Simulation summary

Sr$_{3}$LaY$_{2}$Te$_{6}$ in #12
functional: r2SCAN+rVV10
occupation n_5d per La atom: 2.3
occupation n_4f per La atom: 0.2
DOS-weighted average of E − E$_{F}$ over occupied La 4f states: -2.55 eV
occupation n_4d per Y atom: 2.1
occupation n_5s per Te atom: 1.7
DOS-weighted average of E − E$_{F}$ over occupied Te 5s states: -12.43 eV